Simulation summary

Calculations on Lu2AsPO8 (space group I-4m2) with B3PW91 (remark: doubtful: it includes the strain energy of another functional's geometry) yield a mixing enthalpy with respect to I41/amd LuPO4 and I41/amd LuAsO4 of 5.844 meV per atom.